Experimental results

- AlN (zincblende, F-43m, 8 atoms per cell, 298 K): unit cell volume (lab-measured) 84.03 Å³